| Compound | Space group | Method | Average Bi-site bond length (6 nearest neighbors) [Å] |
|---|---|---|---|
| Y3ScBi4O12 | Pm | HSE06 | 2.415 |